Simulation summary

At the PET-OMat-S (machine-learned potential) level, Lu10CuAu (I4/mmm) shows a conventional cell volume (Z = 2) of 639.6 Å³.
At the r²SCAN+rVV10 level, K2PtTe2 (Immm) shows a conventional cell volume of 317.6 Å³, a number of formula units Z of 2 and a volume per atom of 31.76 Å³.
At the LDA level, W2InSi3 (P4mm) shows a conventional cell volume of 88.29 Å³, a number of formula units Z of 1 and a volume per atom of 14.72 Å³.
According to r²SCAN+rVV10, CuGeS3 (P21/m) has a conventional cell volume of 204.6 Å³ and a number of formula units Z of 2.
At the GGA-PBEsol level, Y2ZnIn (P4/mmm) shows a conventional cell volume of 94.46 Å³ and a number of formula units Z of 1.
At the r²SCAN level, CaLaYO4 (Pnma) shows a conventional cell volume (Z = 4) of 409.6 Å³.
According to r²SCAN+U+rVV10, Tl2Co3Cl8 (C2/m) has a conventional cell volume of 665.6 Å³ and a number of formula units Z of 2.
At the GGA-PBEsol level, MgCdZnSe2S (P1) shows a conventional cell volume (Z = 2) of 291.6 Å³.
At the LDA level, Ca7Pt3 (P63mc) shows a conventional cell volume of 523.6 Å³ and a number of atoms in the cell of 20.
At the GGA-PBE level, Hg5Se2Te3 (R3m) shows a conventional cell volume (hexagonal axes) of 1042 Å³ and a number of formula units Z of 3.
At the GGA-PBEsol level, Yb2Ni4SnPb (P4/mmm) shows a conventional cell volume (16 atoms) of 270.4 Å³ and a volume per atom of 16.90 Å³.
According to GGA-PBEsol, PdPt3Zn4 (P4/mmm) has a conventional cell volume of 111.1 Å³ and a number of atoms in the cell of 8.
At the LDA level, HfMoZrWO8 (P2) (remark: doubtful) shows a conventional cell volume (12 atoms) of 156.0 Å³ and a volume per atom of 13.00 Å³.
According to r²SCAN, FeSi-type TcSi has a conventional cell volume of 106.9 Å³, a number of atoms in the cell of 8 and a volume per atom of 13.36 Å³.
According to r²SCAN, LaAgTiO4 (P4/nmm) has a conventional cell volume (Z = 2) of 186.9 Å³.
At the r²SCAN level, Sr3In3Sn8 (Immm) shows a conventional cell volume of 844.5 Å³ and a number of formula units Z of 2.